Simulation summary

Fe2Rh3Ir5 in C2/m was studied in DFT (r2SCAN), where its electric field gradient Vzz at Fe equals -1.27 ×10²¹ V/m² and its electric field gradient asymmetry η at the iron nucleus equals 0.77.
Within HSE06+D3, CaClI in #12 (under uniaxial strain of -3% in the [001] direction) is found to have a unit cell dimension a of 14.31 Å, a b-axis length of 4.362 Å, a cell length c of 7.200 Å, a density of 3.178 g/cc, an average distance from each atom to its closest neighbor of 2.851 Å and a smallest first-neighbour distance of calcium of 2.723 Å.
intermetallic Hf5Rh6In in #71 was studied in DFT (r2SCAN), where its number of electrons in occupied 5p states per In atom equals 2.4 and its occupied In 5p band center relative to the Fermi level equals -3.62 eV.
GeAs in #176 was studied in DFT (r2SCAN), where its atomic volume equals 38.3 Å3/atom.